DFT (PBEsol) gives a neutral sulfur-on-selenium antisite defect (site 3 of 4) in a sheet of Sn₃GeS₄Se₄ (36-atom host supercell, chemical potentials taken from the elemental phases) a formation energy E_f of -0.2 eV. r2SCAN+rVV10 predicts that Cd₄MnSeS₄ (I4̄) has a valence-band separation E_v1 − E_v2 within the VBM spin channel of 0.00 eV. r2SCAN meta-GGA gives Sc₃As (Cmcm) a formation enthalpy of -0.8 eV/atom. r2SCAN's bands fitted to HSE06's (with spin-orbit coupling) predicts that Cu₂AlBS₄ (I4̄) has a HSE06+SOC band gap of the bands used of 3.02 eV. DFT (PBEsol) gives MgSc3S (Cmcm) an average DOS within approximately ±0.2 eV of the Fermi level of 0.869 states/eV per atom. r2SCAN+rVV10 predicts that K3Na2AuP2 (P63/mmc) has a minimum gold–phosphorus bond distance d_min of 2.37 Å, a minimum potassium–gold bond distance d_min of 3.04 Å, a minimum sodium–phosphorus bond distance d_min of 3.07 Å and a minimum potassium–phosphorus bond distance d_min of 3.26 Å. r2SCAN+rVV10 predicts that PbU2Se5 (P21/c) has an energy above the hull (EAH) of 0.0 meV/atom, a cohesive energy (E_coh) of 4.89 eV/atom, a crystal density of 8.63 g/cm3 and a formation energy per atom including spin-orbit coupling of -1.283 eV/atom. Experimentally, PbU2Se5 (orthorhombic) has a density of 8.65 g/cm³ (experimental density). r2SCAN and r2SCAN+rVV10 gives LiUO₂(PO₄)·4H₂O (P4/n) a static relative permittivity of 6. HSE06 hybrid DFT predicts that ZrTiPt₂Cu₂In₂ (P4̄m2) has an average DOS within approximately ±0.2 eV of the Fermi level of 0.240 states/eV per atom, a G_H of 39.62 GPa, an aggregate Young's modulus Y (VRH) of 109.6 GPa, an elastic modulus C11 of 248.2 GPa, an elastic modulus C12 of 73.13 GPa and an elastic modulus C13 of 145.0 GPa. r2SCAN+rVV10 predicts that TaOI₂ (C2/m) has a hole density-of-states effective mass of 3.8 m_e, an effective valence band density of states (300 K) of 1.8e+20 cm⁻³ and an E(VB) − E(VB−1) of 0.26 eV. HSE06+D3(BJ) predicts that SbGaTe3 (P21/m) has a mean atomic volume of 30 Å3/atom. r2SCAN meta-GGA gives VAsP (C2/m) a modulus of elasticity in shear of 118 GPa, a Young's modulus of elasticity of 278 GPa, a Poisson's ratio (μ) of 0.18, a crystal density of 5.90 g/cm3, a bulk modulus of 145 GPa and an A_U of 0.39. r2SCAN+SOC predicts that vacancy-ordered double perovskite cesium hexaiodotellurate(IV) (remark: The undoped crystal's own electrons and holes change the coefficient by 10 μV/K or more up to 10¹⁸ per cm³ at 900 K, and the second set's often at heavier doping and lower temperature too. Those values hang on the gap, and on giving electrons and holes the same relaxation time. r2SCAN usually makes a gap too narrow. HSE06 gives these bands a gap of 1.58 eV) has an undoped Seebeck coefficient α at 900 K (scattering rate ∝ DOS) of -710 uV/K. DFT-LDA gives copper(I) dicyanamide (Cmcm) ((010) biaxial strain, ε_∥ = +2%, ε_⊥ = 0) (remark: doubtful: it relaxed to a cell whose proportions differ from the given one's by over 8%) a lowest q = 0 optical phonon frequency ν_opt (minus sign if imaginary) of 12.83 cm^-1. r2SCAN+rVV10 predicts that Ba₅BiSbO₂ (P4/mmm) has a B/G of 2.51, a speed of sound (longitudinal) of 3.30 km/s, a shear-wave speed c_s of 1.68 km/s, a Debye velocity of 1.89 km/s, a Θ_D of 174 K and a minimum phonon thermal conductivity of 0.36 W/m-K. r2SCAN meta-GGA predicts that V₂W₅(001) surface (C2/m) (6.9 Å thick layer) has an average DOS within approximately ±0.2 eV of the Fermi level of 0.916 states/eV per atom. r2SCAN+rVV10 predicts that CsCl(110)/NaF(100) has a W_sep of 0.28 J m⁻², a shortest film–substrate distance of 2.81 Å and an interfacial dipole shift of 0.25 eV. HSE06 hybrid DFT predicts that RbTaBr₆ (R3̄m) (constrained to the RbTaCl₆ lattice) has a mean nearest-neighbour (NN) spacing of 2.628 Å and a d_avg (Br site to first-shell neighbours) of 2.494 Å. r2SCAN+rVV10 gives Sr₂Ca₃Sb₄ (P2₁/c) (at T = 600 K) a κ_L along a in a single 100 nm grain of 0.42 W/m-K, a b-axis κ_ph within one 100 nm crystallite of 0.45 W/m-K and a phonon thermal conductivity in the c direction inside one 100 nm grain of 0.43 W/m-K. r2SCAN meta-GGA gives La₅Ir₄Sn₁₀ (P4/mbm) a bandgap calculated with spin–orbit coupling (SOC) of 0.00 eV. r2SCAN meta-GGA gives antiperovskite Fe₃SnC a K_0 of 147 GPa. r2SCAN+rVV10 gives Co₂Si(100)/hexagonal CdSe(112̄0) a shortest film–substrate distance of 2.33 Å and an interfacial dipole shift of -0.479 eV. r2SCAN meta-GGA predicts that Nb₂Mo₃ (I4/mmm) has a single-crystal elastic constant C11 of 427 GPa, a single-crystal elastic constant C12 of 138 GPa, a single-crystal elastic constant C13 of 141 GPa, a single-crystal elastic constant C33 of 411 GPa, a single-crystal elastic constant C44 of 69.7 GPa and a single-crystal elastic constant C66 of 74.2 GPa. r2SCAN+U gives Sr2MnO4 (I4/mmm) an EFG tensor eigenvalue V_zz for Sr of -1.28 ×10²¹ V/m², a Sr-site field-gradient asymmetry parameter of 0.01, a magnitude of the Sr quadrupole coupling constant of 9.42 MHz, a max. NQR freq. (Sr) of 1.57 MHz, an EFG tensor eigenvalue V_zz for Mn of -3.67 ×10²¹ V/m² and a Mn-site field-gradient asymmetry parameter of 0.00.